Calculated properties

BaNb2O3(PO4)2(10-14) surface [R-3c], top layer O, then O, O and Nb, from the bulk band edges by r2SCAN → surface EA 6.17 eV
VRhAu [Cmcm] by r2SCAN → N(EF) 0.60 per eV per atom
RhPt2Zn [I-4m2] by HSE03 → DOS within ~0.2 eV of EF 1.042 states/eV per atom, mean Fermi speed 2.521 10⁵ m/s
Ac2ZnCoO6 [Fm-3m] by r²SCAN+U → maximum sphere-projected spin moment 1.09 μ_B
AgAuGeSe3 [Cc], temperature: 600, bands: hse06, carriers: electrons, doping: 19 by r²SCAN's bands fitted to HSE06's (with spin-orbit coupling) → SOC-included HSE06 gap of the input bands 1.88 eV
Ag3UCl2F6 [C2/m] by HSE06 → maximum absolute local magnetic moment on U (atomic-sphere integration) 0.86 μ_B
half-Heusler TbPtSb by r²SCAN shifted to the HSE06 gap → direct absorption coefficient at 589 nm 24 per μm, ideal PCE at 0.5 μm absorber thickness (direct transitions only) 25.1 %
Na3Ce3PaS8 [R-3m] by r²SCAN+rVV10 → theoretical band gap 0.43 eV
boron arsenide (111)B (F-43m) deposited on BaAu2P4(011) (Fddd) by r²SCAN+rVV10 → ideal work of separation 1.59 J m⁻², shortest interatomic distance across the interface 1.84 Å, interface dipole potential step ΔV 0.08 eV
silica(10-10) (P3221) deposited on tantalum oxynitride (100) (P21/c) by r²SCAN+rVV10 → shortest interatomic distance across the interface 1.64 Å
rhombohedral barium titanate [R3m] by r2SCAN → square of the largest thickness-shear coupling factor k 78.5 %, maximum e31,f of a clamped film 11 C/m2, highest figure of merit for piezoelectric energy harvesting 111 GPa
CaGa2As2(210) surface [P2/m] by r2SCAN → surface ionisation energy 4.01 eV
Ca2Rh3AuSn4 [P-4m2] by r2SCAN → plasma energy ħω_p 4.36 eV, RMS Fermi velocity 5.13 ×10⁵ m/s, interconnect figure of merit ρλ 13.8 ×10⁻¹⁶ Ω m², minimum plasma energy ħω_p 3.28 eV, plasma frequency along the direction where it is highest 4.81 eV, electrical resistivity times electron mean free path (ρ·λ) for transport along the best axis 11.3 ×10⁻¹⁶ Ω m²
Sr2IrNbO6 [C2/m] by r²SCAN+SOC (remark: The undoped crystal's own electrons and holes change the coefficient by 10 μV/K or more up to 10¹⁸ per cm³ at 900 K, and the second set's often at heavier doping and lower temperature too. Those values hang on the gap, and on giving electrons and holes the same relaxation time. r2SCAN usually makes a gap too narrow. HSE06 gives these bands a gap of 2.55 eV) → Seebeck coefficient S of the undoped material at 900 K -620 μV K⁻¹
Mg2Ir3Zn [P63/mmc] by r2SCAN → magnetic moment 0.00 μ_B/atom
UAl3 (uranium trialuminide) [Pm-3m], neutral H at an interstitial site (H_i), 32-site supercell, μ_U at the U-rich limit by PBEsol → defect formation energy -0.29 eV